formula  symmetry  case  method  remark  result  observed
GaAg2Sc  P6_3/mmc  -  r2SCAN meta-GGA  -  mean net atomic charge of Sc from Bader analysis 1.62 e; mean net atomic charge of Ag from Bader analysis -0.81 e; mean net atomic charge of Ga from Bader analysis -0.01 e  -
C11H9AgCl4N2O2  P21  -  r2SCAN+rVV10  -  energy above the ground-state hull 335 meV/atom; cohesion energy 4.66 eV per atom; mass per unit volume 2.23 g/cm³  -
AuRb2Br  Cmcm  -  PET-MAD-S 1.6 (machine-learned potential)  -  bulk modulus K 13 GPa  -
β-Mo2N  -  -  HSE06 hybrid DFT  -  theoretical band gap 0.00 eV  Mo2N (phase not stated): band gap 0 eV (a metal, no gap)
Cu6OF11  P1  -  r2SCAN shifted to the HSE06 gap  -  static refractive index n(0) 2.00; ion-clamped dielectric constant 3.99; real part of the complex refractive index at 589 nm 2.45; birefringence Δn at long wavelengths 0.273; 589 nm birefringence 0.578; lowest photon energy with direct absorption coefficient α_dir ≥ 1 μm⁻¹ 2.19 eV  -
KCdIrH6  F-43m  -  LDA (VWN)  doubtful  direction-averaged hole mass mh (harmonic mean) 3.687 m₀  -
C32H20Co2N2O8  C2/m  -  r2SCAN+rVV10  -  theoretical Eg (monolayer) 1.59 eV; theoretical minimum vertical band gap of the free-standing layer 1.59 eV  -
AuSiP  R3m  -  r2SCAN meta-GGA  signs depend on the cell's orientation  electro-optic coefficient r33 1.04 pm/V; electro-optic coefficient r22 -0.17 pm/V; electro-optic coefficient r13 0.16 pm/V; electro-optic coefficient r51 0.12 pm/V  -
Rb2UCl5F  Cm  -  HSE06 hybrid DFT  -  largest absolute integrated magnetization in any U atomic sphere 1.60 Bohr magnetons  -
FeLaSrO4  I4mm  -  r2SCAN+U  -  largest site-resolved magnetic moment 3.86 Bohr magnetons; net magnetization 0.00 T; energy of the lowest non-ferromagnetic order relative to the ferromagnetic state -228 meV per magnetic atom  FeLaSrO4 (K2NiF4 type, I4/mmm): ordered moment 4.96 μB (single crystal, for Fe)
GaTlLi2O4  I-42m  -  r2SCAN meta-GGA  -  absolute value of eQV_zz/h at the oxygen nucleus 5.09 MHz; highest nuclear quadrupole resonance frequency of oxygen 1.36 MHz  -
cubic zinc aluminate (111) on top of hexagonal molybdenum disulfide (0001)  -  -  r2SCAN+rVV10  -  shortest distance across the interface 2.27 Å  -
ZnLa2Ge3  Pmm2  -  r2SCAN meta-GGA  -  average Bader volume of La 23.8 Å³; average Bader volume of Zn 19.5 Å³; average Bader volume of Ge 24.2 Å³  -
ZnCu2GeTeS3(20-1) surface  Cm  terminated by Cu2TeS over Zn  r2SCAN meta-GGA  -  work function 5.24 eV  -
Fe5Mn2  P-1  -  r2SCAN meta-GGA  -  volume 12.4 Å³ per atom  -
Cr2CoSe4(20-1) surface  C2/m  terminated by Se over Cr, from the bulk band edges  r2SCAN meta-GGA  -  surface electron affinity 4.99 eV  -
BaAgPbGa2  Imm2  -  SevenNet-l3i5 (machine-learned potential)  without LO-TO splitting  highest phonon wavenumber at q = 0 (without LO–TO splitting) 175 cm-1  -
CrV2Ge6  C222  -  r2SCAN with spin–orbit coupling  -  μ₀M_spin 0.18 T  -
CuSbSe2  R3m  -  r2SCAN+rVV10  -  ⟨ε2^inter⟩ (800–2500 nm) 7.9  -
rhombohedral titanium(III) oxide (01-12) contact to cubic gallium phosphide (110)  -  -  r2SCAN+rVV10 with HSE06 band edges  this method failed a lab check: a barrier's change between two metals on one substrate  n-type SBH 1.39 eV; p-type SBH 0.82 eV  -
ZnHfGe  I4/mmm  -  r2SCAN meta-GGA  metallic, and in good metals electrons carry most of the heat  ratio of bulk modulus to shear modulus 2.05; speed of sound (longitudinal) 4.43 km s⁻¹; transverse acoustic velocity 2.41 km s⁻¹; average acoustic velocity 2.68 km s⁻¹; Debye temperature 311 K; amorphous limit of the lattice thermal conductivity 0.78 W m-1 K-1  -
C15H10ClN3O5  P-1  -  r2SCAN+rVV10  -  electron effective mass m* 8.00 m₀  -
Sn3FeRe2  Cmmm  -  HSE12s  doubtful  volume 19.9 Å³ per atom  -
loellingite FeAs2  -  Si on the As site, Δμ at the growth limit of lowest defect ΔHf  r2SCAN with HSE06 band edges  further charges may be stable  energy of formation for net charge +2 with the electron chemical potential at the VBM 0.34 eV; energy of formation for net charge +1 with the electron chemical potential at the VBM 0.78 eV; energy of formation for net charge -1 with the electron chemical potential at the VBM 1.56 eV  -
GaIn5Mg4  P-1  -  r2SCAN meta-GGA  -  electric field gradient Vzz at Ga 3.07 ×10²¹ V/m²; η of the EFG at Ga 0.54; absolute value of eQV_zz/h at the gallium nucleus 12.7 MHz; highest nuclear quadrupole resonance frequency of gallium 6.65 MHz  -
CdSrK2Sb2  Pmc2_1  negative charge carriers (e⁻)  HSE06 with spin–orbit coupling  -  Seebeck coefficient at 600 K and a carrier concentration of 1e+18 cm⁻³ -340 μV K⁻¹; Seebeck coefficient at 600 K and a carrier concentration of 1e+19 cm⁻³ -164 μV K⁻¹; Seebeck coefficient at 600 K and a carrier concentration of 1e+20 cm⁻³ -66 μV K⁻¹  -
Zn2CaAs2  P-3m1  As vacancy, Δμ at the growth limit of lowest defect ΔHf  r2SCAN with HSE06 band edges  -  energy of formation for net charge +2 with the electron chemical potential at the VBM 2.20 eV; energy of formation for net charge +1 with the electron chemical potential at the VBM 1.53 eV; energy of formation for net charge 0 with the electron chemical potential at the VBM 2.31 eV; energy of formation for net charge -1 with the electron chemical potential at the VBM 3.26 eV  -
Mo6Ta2Ti  P-31m  -  DFT (PBEsol)  without LO-TO splitting  highest phonon wavenumber at q = 0 (without LO–TO splitting) 260 cm-1  -
Ir2Nb  C2/m  in the CrIr2 lattice  MACE-MPA-0 (machine-learned potential)  -  shear modulus (VRH average) 204.9 GPa; Hill-averaged Young's modulus 554.0 GPa; Poisson's ratio (Voigt–Reuss–Hill average) 0.352; polycrystalline longitudinal elastic wave velocity vl 6.767 km s⁻¹; polycrystalline shear wave velocity 3.237 km s⁻¹; Debye temperature from elastic constants 455.0 K  -
C10H20O4  P-1  -  r2SCAN+rVV10  -  electron effective mass m* 1.80 m₀  -
CdScNaH6  P-6  -  r2SCAN meta-GGA  -  formation energy -0.23 eV per atom  -
ThGe4S6  P-1  -  r2SCAN+rVV10  -  formation energy -0.72 eV per atom  -